DFT results

Within r2SCAN, LaPdCuGe$_2$ (space group I-4m2, no. 119) is found to have a density of electronic states at ε$_F$ of 0.36 per eV per atom.
a Ni$_3$Fe(11-20) slab (space group R-3m, no. 166) (7.4-Å-thick slab) was studied in HSE12s (remark: doubtful: the run may have ended in a false, metastable or unconverged electronic or spin state), where its magnetic moment per atom equals 1.56 μB per atom.
Within HSE06, an Ag substitutional on Au (14-fold site) in Au$_8$Cu$_4$Bi (space group C2/m, no. 12) (site fraction 1/16) is found to have a substitution energy of -0.08 eV.
Cs$_2$CeScSe$_4$ (space group P-3m1, no. 164) was studied in r²SCAN+rVV10, where its magnetic moment per atom equals 0.12 μB per atom.
Within r2SCAN, La2PdAu3Ga4 (space group P-4m2) (remark: metallic, and in good metals electrons carry most of the heat) is found to have a Pugh's ductility index (B/G) of 3.31, a speed of sound (longitudinal) of 3.77 km s⁻¹, a S-wave velocity V$_S$ of 1.75 km s⁻¹, a v$_m$ of 1.97 km s⁻¹, a Θ$_D$ of 214 K and a minimal lattice thermal conductivity (k$_{min}$) of 0.54 W/(m·K).
Within r²SCAN+rVV10, P4/mmm TaRu(101) on Fm-3m TaN(100) is found to have a W$_{sep}$ of 4.04 J/m2, a minimum interfacial distance of 2.13 Å and a work function difference (TaRu minus TaN) of 1.46 eV.
MoP(0001) (P-6m2)/Bi$_2$Se$_3$(0001) (R-3m) was studied in r²SCAN+rVV10, where its minimum interfacial distance equals 2.48 Å and its interface dipole potential equals -1.71 eV.
A random alloy of Ga0.938Mo0.062P (space group F-43m) was studied in r2SCAN, where its ΔH$_f$ equals -0.46 eV per atom.
Within r2SCAN, Ta$_2$Pt$_9$Zn (space group P4/mmm, no. 123) is found to have a C$_{abs}$/V of a small sphere in water (400–700 nm) of 7.1 μm²/μm³ and a C$_{abs}$/V of a small sphere in water (700–1350 nm) of 2.4 μm²/μm³.
BaCa$_4$Si$_3$ (space group P4/mmm, no. 123) was studied in r2SCAN, where its ΔH$_f$ equals -0.47 eV per atom.
Within r2SCAN, KCuHfS$_3$ (space group Cmcm, no. 63) is found to have a phonon free energy at 50 K of 34 meV per atom, a phonon free energy at 100 K of 30 meV per atom, a phonon free energy at 200 K of 11 meV per atom, a phonon free energy at 298 K of -18 meV per atom, a phonon free energy at 600 K of -149 meV per atom and a phonon free energy at 1000 K of -383 meV per atom.
Within r²SCAN+rVV10 shifted to the HSE06 gap, Rb$_3$K$_4$NaBr$_8$ (space group R-3m, no. 166) is found to have a direct absorption edge (α = 1 μm⁻¹) of 5.47 eV, a calculated absorption onset energy minus bandgap of 0.01 eV, a direct absorption edge (α = 10 μm⁻¹) of 6.26 eV, a direct optical absorption coefficient α at λ = 589 nm of 0.00 per μm and an ideal PCE at 0.5 μm absorber thickness (direct transitions only) of 0.0 %.
Ti$_2$Nb$_4$Si$_3$C$_3$ (space group C2/c, no. 15) was studied in r2SCAN, where its mean net atomic charge of Ti from Bader analysis equals 1.50 e, its mean net atomic charge of Nb from Bader analysis equals 1.36 e, its mean net atomic charge of Si from Bader analysis equals -0.95 e and its mean net atomic charge of C from Bader analysis equals -1.87 e.
Within r²SCAN+rVV10, C$_{19}$H$_{18}$N$_2$O (space group Cc, no. 9) is found to have a H–N nearest-neighbor distance of 1.02 Å, a C–H nearest-neighbor distance of 1.08 Å, a C–O nearest-neighbor distance of 1.27 Å, a C–N nearest-neighbor distance of 1.31 Å and a first-neighbor distance r(C–C) of 1.36 Å.
C20H6F10N2O2 (space group P-1) was studied in r²SCAN+rVV10, where its mean net atomic charge of C from Bader analysis equals 0.52 e, its mean net atomic charge of H from Bader analysis equals 0.22 e, its mean net atomic charge of O from Bader analysis equals -1.23 e, its mean net atomic charge of N from Bader analysis equals -1.33 e and its mean net atomic charge of F from Bader analysis equals -0.67 e.
Within r2SCAN, La$_2$Mg$_3$N$_4$ (space group P2$_1$/c, no. 14) is found to have a ρ of 4.82 g cm⁻³, a signed distance to the hull of all other phases (positive above) of 92 meV per atom and an atomisation energy per atom of 4.67 eV per atom.